Simulation summary

| compound | space group | system | method | remark | result |
|---|---|---|---|---|---|
| Mo1 Nb1 S8 Ti2 | Pmm2 | +1% uniaxial strain parallel to [100] | mBEEF | - | D(E) averaged from about 0.4 eV below to about 0.4 eV above EF 0.337 states/eV per atom |
| AuZn13 | C2/m | - | r²SCAN | - | ρλ along the worst axis 17.5 ×10⁻¹⁶ Ω m² |
| Nb6 Si5 | Ibam | - | r²SCAN | - | Nb 4d partial density of states at the Fermi level per eV per Nb atom 0.78; Si 3p partial density of states at the Fermi level per eV per Si atom 0.11 |
| Li3Ba2TaN4 | C2/c | holes | r²SCAN+SOC | - | thermopower at 600 K for a doping level of 1e+18 cm⁻³ 796 μV/K; thermopower at 600 K for a doping level of 1e+19 cm⁻³ 598 μV/K; thermopower at 600 K for a doping level of 1e+20 cm⁻³ 400 μV/K; thermopower at 600 K for a doping level of 1e+21 cm⁻³ 203 μV/K |
| La5Ni5Zn2 | C2/m | - | r²SCAN | - | average Bader charge of La 1.19 e; average Bader charge of Ni -1.02 e; average Bader charge of Zn -0.44 e |
| Ca1 Pd1 Te1 | P6_3/mmc | - | HSE06+SOC | - | relaxation-time-normalized electrical conductivity of the undoped crystal parallel to the a axis at 300 K 0.051 ×10¹⁸ per Ω m s; relaxation-time-normalized electrical conductivity of the undoped crystal parallel to the a axis at 600 K 0.52 ×10¹⁸ per Ω m s; relaxation-time-normalized electrical conductivity of the undoped crystal parallel to the a axis at 900 K 1.6 ×10¹⁸ per Ω m s; c-axis electrical conductivity per relaxation time σ/τ of the undoped material at 300 K 0.0058 ×10¹⁸ per Ω m s; c-axis electrical conductivity per relaxation time σ/τ of the undoped material at 600 K 0.069 ×10¹⁸ per Ω m s; c-axis electrical conductivity per relaxation time σ/τ of the undoped material at 900 K 0.29 ×10¹⁸ per Ω m s |
| MgSeO3 | Pnma | interstitial Li, in the growth that favours it most | r²SCAN with HSE06 band edges | further charges may be stable | formation energy in the +1 charge state with the Fermi level at the valence band maximum 0.55 eV |
| Cd1 Cu2 Ge1 S3 Te1 | Cm | - | r²SCAN | - | band gap energy Eg at T = 300 K (r2SCAN) 0.39 eV |
| tetragonal ZnGeP2(101) covered by face-centered cubic Al(110) | - | - | r²SCAN+rVV10 | - | minimum distance across the interface d_min 2.43 Å; interface dipole potential step ΔV -0.327 eV |
| Mg1 Rh4 Sc5 | P4/mmm | - | r²SCAN | - | bandwidth of hyperbolic dispersion 0.00 eV; average interband ε₂ between 800 and 2500 nm 41 |
| Hf4 N4 Ta1 | I4/m | - | GGA-PBEsol | - | bulk elastic modulus 264 GPa |
| VF5 (vanadium pentafluoride) | P2_12_12_1 | - | r²SCAN+rVV10 | - | mh* along b 19 mₑ; hole effective mass along [100] 37 mₑ |
| Cd3ZnO4 | Pmn21 | Mn on Zn's site | r²SCAN with HSE06 band edges | further charges may be stable; Its formation energy is below zero at every Fermi level, so either the crystal takes up this defect in bulk, or a competing phase that would limit it isn't listed | N_unpaired (q = +3) 2; N_unpaired (q = +2) 3; N_unpaired (q = +1) 4 |
| Ga2 O7 Si2 | P2_1/c | Mg_Ga | r²SCAN with HSE06 band edges | - | N_unpaired (q = +1) 0.00; N_unpaired (q = 0) 1; N_unpaired (q = -1) 0.00 |
| Be2 H7 Li1 Na2 | P-42_1m | - | r²SCAN | - | E_above_hull 0.0 meV atom⁻¹; crystal binding energy relative to isolated atoms 2.61 eV/atom; crystal density 1.07 g/cm3 |
| P1 Si9 W5 | I4mm | spin-orbit: if heavy | the Boltzmann equation for a metal (on r²SCAN's electron-phonon coupling, with PBEsol's spin-orbit correction) | - | ρph(300 K) 29.85 micro-ohm cm; r2SCAN electron-phonon resistivity at 300 K in the lowest-resistivity direction, including any SOC correction 25.51 micro-ohm cm; r2SCAN electrical resistivity anisotropy ratio (max/min, including any SOC correction) 1.77; electron mean free path λ at 300 K (r2SCAN, with any SOC correction) 18.1 nm; r2SCAN Drude scattering time τ of electrons at 300 K, including any SOC correction 21.5 fs; ρ(300 K) for 8 nm × 8 nm wire (r2SCAN, SOC-corrected where applicable) 55.6 micro-ohm cm |
| As1 Bi1 O1 S2 | Ima2 | - | vdW-DF3-opt1 | - | mean atomic volume 19.2 Å³ per atom |
| Bi1 La3 Te2 | Immm | - | r²SCAN+rVV10 | - | average Bader charge of La 1.52 e; average Bader charge of Bi -1.65 e; average Bader charge of Te -1.45 e |
| Ca3 Ge2 In3 Pd1 | P-62m | - | r²SCAN | - | Ca 3d partial density of states at the Fermi level per eV per Ca atom 0.19; Pd 4d partial density of states at the Fermi level per eV per Pd atom 0.056; In 5s partial density of states at the Fermi level per eV per In atom 0.046; In 5p partial density of states at the Fermi level per eV per In atom 0.27; Ge 4s partial density of states at the Fermi level per eV per Ge atom 0.006; Ge 4p partial density of states at the Fermi level per eV per Ge atom 0.26 |
| Fe2 Si2 Zr1 | I4/mmm | - | r²SCAN | - | largest atomic magnetic moment 2.56 μB; saturation magnetic polarisation Js 0.00 T; absolute value of the spin polarization at EF 0.00 %; E(lowest non-FM order) − E(FM) -14 meV per magnetic atom |
| Na2Pb3S4 | C2/m | - | HSE | - | calculated band gap Eg 2.04 eV |
| C8H9N3O3 | P21 | - | r²SCAN+rVV10 | - | nearest-neighbour H–N distance 1.02 Å; nearest-neighbour C–H distance 1.08 Å; nearest-neighbour O–N distance 1.23 Å; nearest-neighbour C–O distance 1.24 Å; distance between nearest carbon atoms 1.38 Å |
| As2 Ga4 N1 Sb1 | I-42m | under 1 GPa pressure | MACE-MPA-0 (machine-learned potential) | - | mean atomic volume 21.0 Å³ per atom |
| SiO2(101) [P4_12_12] deposited on rhombohedral Ba3As2O8(0001) | - | - | r²SCAN+rVV10 with HSE06 band edges | - | valence-band offset (SiO2 minus Ba3As2O8) -2.07 eV; conduction-band offset (SiO2 minus Ba3As2O8) -0.79 eV |
| Bi2 Rb3 Te6 U1 | C2/m | - | HSE | - | calculated band gap Eg 1.50 eV |
| C (carbon) | Fd-3m | Ge_C–B_C center | r²SCAN | - | lowest total energy found for defects 2.52 Å apart minus that of the nearest pair in the -1 charge state -1.06 eV; lowest total energy found for defects 2.95 Å apart minus that of the nearest pair in the -1 charge state -1.08 eV; lowest total energy found for defects 3.56 Å apart minus that of the nearest pair in the -1 charge state -0.98 eV |
| Ba2LaSbO6 | Fm-3m | - | r²SCAN | - | mean atomic volume 16.2 Å³ per atom |
| Al2 B1 La1 Ru2 | P4/mmm | - | r²SCAN | - | λ 0.23; percentage of the electron-phonon coupling constant λ from the three lowest branches 26 %; superconducting Tc 0.00 K; superconducting critical temperature Tc (anisotropic calculation) 0.00 K; electronic heat capacity coefficient renormalised by electron-phonon coupling 5.6 mJ/(K² mol of formula units); D(EF) including both spins 0.32 per eV per atom |
| C16H7CuN9 | P-1 | - | r²SCAN+rVV10 | - | elastic constant C24 0.7 GPa; elastic constant C25 4.4 GPa; elastic constant C26 -2.3 GPa; elastic constant C34 4.3 GPa; elastic constant C35 13.0 GPa; elastic constant C36 0.3 GPa |
| TiGeO4 | P-421m | - | r²SCAN+rVV10 | - | crystal density 5.21 g/cm3; energy relative to competing phases 46 meV atom⁻¹; crystal binding energy relative to isolated atoms 5.99 eV/atom |
| BaCuP | I41md | - | GGA-PBEsol | - | shear modulus (VRH average) 37.69 GPa; Hill-averaged Young's modulus 94.86 GPa; single-crystal elastic constant C11 112.0 GPa; single-crystal elastic constant C12 40.04 GPa; single-crystal elastic constant C13 38.07 GPa |
| bromopyromorphite (Pb5(PO4)3Br) | - | - | r²SCAN | - | principal component of the electric field gradient at the phosphorus site 1.74 ×10²¹ V/m²; phosphorus electric field gradient (EFG) asymmetry parameter 0.66; principal component of the electric field gradient at the bromine site 1.58 ×10²¹ V/m²; bromine electric field gradient (EFG) asymmetry parameter 0.00; unsigned quadrupole coupling constant (QCC) of Br 11.8 MHz; highest ν_NQR(Br) 5.90 MHz |